KNaPd [#62], start: r²SCAN by GW (G₀W₀@r2SCAN) -> theoretical band gap 0.70 eV
K2NaScO3 [#67] by r2SCAN+rVV10 -> formation energy -2.31 eV atom⁻¹
MnTi7Ta2O20 [#65] by r2SCAN+U -> magnetic moment per atom 0.00 μB per atom
MgBeSe2 [#156] by PBEsol -> wavenumber of the lowest-lying optical phonon at the Brillouin zone centre (negative if imaginary) 66.62 cm^-1, mean phonon thermal conductivity κ_ph at a temperature of 300 K 15.22 W/m-K, lattice contribution to the thermal conductivity normal to the c axis at 300 K 16.73 W/m-K, κ_L along the c axis at 300 K 12.20 W/m-K, average κ_L at 300 K (isotopically pure) 16.47 W/m-K
TaCoCuAl [#99] by PBEsol -> density of states N(E) averaged over approximately E_F ± 0.2 eV 0.609 states/eV per atom, average Fermi velocity 3.647 10⁵ m/s, Hill shear modulus 86.69 GPa, Hill Young's modulus E_H 225.5 GPa, elastic stiffness coefficient c11 269.6 GPa, elastic stiffness coefficient c12 153.1 GPa
ordered In0.5Al0.5P [#156], -3% equibiaxial strain in (0001) by B3LYP -> theoretical lowest direct band-gap energy E_dir 2.743 eV [observed: In0.5Al0.5P (alloy, F-43m): smallest direct gap = 2.61 eV (film, 6e+17 carriers per cm³, p-type cladding layer in laser structure, photoreflectance)]
BaSr2Br5Cl [#38] by r²SCAN -> formation energy -2.52 eV atom⁻¹
Ba2SnBrF5 [#99] by r²SCAN -> ε_elec from r2SCAN 3.01
TiSiC2 [#156], -3% [0001] uniaxial strain, lateral dimensions fixed by r²SCAN -> theoretical lowest direct band-gap energy E_dir 1.689 eV
Li2PdZnGa2 [#164] by PBEsol, quasi-harmonic to first order -> direction-averaged linear CTE at 300 K from PBEsol 25.5 10⁻⁶/K, mode-averaged Grüneisen parameter at 300 K calculated with the PBEsol functional 2.06, PBEsol temperature derivative of pressure at constant volume at 300 K 5.56 MPa/K
ordered Al2Hf0.5Ti0.5O5 [#38] by r²SCAN (remark: doubtful) -> electron effective mass 4.04 m₀
ordered Sb0.5PAs0.5Al [#156] by PET-MAD-S 1.6 (machine-learned potential) -> wavenumber of the lowest-lying optical phonon at the Brillouin zone centre (negative if imaginary) 51.35 cm^-1